| Compound | Symmetry | Theory | Field gradient's asymmetry (Sr) | Field gradient's asymmetry (Fe) |
|---|---|---|---|---|
| monoclinic Sr2FeUO6 | No. 14 | r2SCAN+U | 0.60 | 0.06 |